First-principles data

NbSe₅ (Cmcm) by HSE06 with spin-orbit coupling -> SOC-included electronic gap at the HSE06 level 0.00 eV, topological bandgap Eg,topo (HSE06) 0.00 eV